First-principles data

Compound & Symmetry & Theory & Remark & Result \\
\hline
LaGaOSeS & P21/m & r²SCAN+D3(BJ)-ATM & - & conventional cell volume 385.3 Å³; number of formula units Z 4 \\
trigonal Co$_{15}$Mg$_2$Lu$_2$ & P$\bar{3}$m1, #164 & r²SCAN & - & conventional cell volume (Z = 1) 251.2 Å³ \\
monoclinic AlInAu$_3$ & P2$_1$/m, #11 & PET-MAD-S 1.6 (machine-learned potential) & - & conventional cell volume (Z = 2) 192.5 Å³; volume per atom 19.25 Å³ \\
rhombohedral ordered AlP$_{0.4}$As$_{0.4}$Sb$_{0.2}$ & R3m, #160 & optB88-vdW & - & conventional cell volume (hexagonal axes, 30 atoms) 709.1 Å³ \\
Ti3Nb2Sb & Ama2 & r²SCAN & - & conventional cell volume 865.0 Å³; number of formula units Z 8 \\
half-Heusler BiPdSc & F$\bar{4}$3m, #216 & PET-OMat-S (machine-learned potential) & - & conventional cell volume 277.2 Å³; number of atoms in the cell 12; volume per atom 23.10 Å³ \\
cubic PbNi$_2$Ti & Fm$\bar{3}$m, #225 & HSE & - & conventional cell volume 232.0 Å³; number of formula units Z 4 \\
orthorhombic ordered Si$_{1.5}$Ge$_{0.5}$C & Imm2, #44 & PET-OMAD-S (machine-learned potential) & - & conventional cell volume (12 atoms) 156.9 Å³ \\
tetragonal TaScO$_4$ & I$\bar{4}$m2, #119 & r²SCAN & - & conventional cell volume 158.9 Å³; number of formula units Z 2 \\
orthorhombic InAg$_2$SbSe$_4$ & Aem2, #39 & HSE & - & conventional cell volume 923.9 Å³; number of atoms in the cell 32; volume per atom 28.87 Å³ \\
hexagonal ZnLi$_2$B$_2$ & P$\bar{6}$m2, #187 & GGA-PBE & - & conventional cell volume (5 atoms) 60.15 Å³ \\
BaMg5Hg2 & Immm & MACE-MPA-0 (machine-learned potential) & - & conventional cell volume (Z = 2) 429.7 Å³; volume per atom 26.86 Å³ \\
monoclinic Ca$_3$Hf$_2$Ge$_2$Mo$_3$O$_{20}$ & C2/c, #15 & HSE & - & conventional cell volume (120 atoms) 1410 Å³; volume per atom 11.75 Å³ \\
orthorhombic Ga$_2$Pt$_5$Y & Immm, #71 & r²SCAN & - & conventional cell volume (Z = 2) 273.8 Å³ \\
TmNi4B & P6/mmm & GGA-PBE & - & conventional cell volume (Z = 2) 145.8 Å³ \\
CuO & P42/mmc & CHGNet 0.3.0 (machine-learned potential) & - & conventional cell volume 44.46 Å³; number of formula units Z 2 \\
BaCaZr2O6 & P4/mmm & GGA-PBEsol & - & conventional cell volume (10 atoms) 141.3 Å³ \\
rhombohedral Ca$_2$Na$_2$Br$_3$Cl$_3$ & R3, #146 & r²SCAN & - & conventional cell volume (hexagonal axes) 865.8 Å³; number of formula units Z 3 \\
rhombohedral ordered Al$_{0.2}$Sc$_{0.6}$Ga$_{0.2}$N & R3m, #160 & r²SCAN & - & conventional cell volume (hexagonal axes, 30 atoms) 310.7 Å³ \\
CsCaSbCl6 & P312 & HSE & - & conventional cell volume (9 atoms) 335.4 Å³; volume per atom 37.27 Å³ \\
tetragonal AlZn$_2$CuTe$_4$ & I$\bar{4}$2m, #121 & r²SCAN & - & conventional cell volume (Z = 2) 447.5 Å³ \\
HgC4N2H14Br4 & P21/c & r²SCAN+D4 & - & conventional cell volume 608.5 Å³; number of atoms in the cell 50; volume per atom 12.17 Å³ \\
monoclinic SrBa$_3$O$_2$Cl$_4$ & Cm, #8 & MACE-MPA-0 (machine-learned potential) & - & conventional cell volume 591.9 Å³; number of formula units Z 2; volume per atom 29.60 Å³ \\
Mo & Fm-3m & GGA-PBE & - & conventional cell volume (4 atoms) 64.03 Å³ \\
W4BO & I-4m2 & GGA-PBE & - & conventional cell volume (12 atoms) 152.4 Å³; volume per atom 12.70 Å³ \\
monoclinic Hf$_4$BN$_2$ & C2/m, #12 & r²SCAN & - & conventional cell volume 196.8 Å³; number of formula units Z 2 \\
AgZn5 & P-62m & GGA-PBEsol & - & conventional cell volume (6 atoms) 85.62 Å³ \\
CO$_2$-I & - & PET-OMat-S+D3(BJ) (machine-learned potential) & - & conventional cell volume (Z = 4) 183.6 Å³; volume per atom 15.30 Å³ \\
trigonal Pb$_2$Cu$_2$La$_2$CaAs$_4$ & P$\bar{3}$m1, #164 & r²SCAN & - & conventional cell volume (Z = 1) 276.6 Å³ \\
orthorhombic PbCa$_2$O$_4$ & Pbam, #55 & PBE+D3 & - & conventional cell volume 198.3 Å³; number of atoms in the cell 14 \\
cubic Lu$_3$MgO & Pm$\bar{3}$m, #221 & PET-OMAD-S (machine-learned potential) & - & conventional cell volume 100.3 Å³; number of formula units Z 1 \\
tetragonal InMn$_2$Ge & P4/mmm, #123 & HSE & doubtful: it relaxed to a cell whose proportions differ from the given one's by over 8% & conventional cell volume (4 atoms) 75.36 Å³ \\